## RuNd2LiO6 (space group P21/c)
r²SCAN results
remark: 4f moments left out
total magnetic moment: 0.00 μB per formula unit